{"formula": "SnS2 on GeSe", "xc": "r²SCAN+rVV10 with HSE06 band edges", "remark": "unreliable, as it has next to no gap; this method failed a lab check: barrier for holes", "valence band offset E_v(GeSe) − E_v(SnS2) [eV]": 1.93}
{"formula": "monolayer MoxW1−xS2 (x = 0.5) stacked on monolayer ZrS2", "xc": "r²SCAN+rVV10 with HSE06 band edges", "remark": "this method failed a lab check: barrier for holes", "valence band offset E_v(ZrS2) − E_v(Mo0.5W0.5S2) [eV]": -0.890}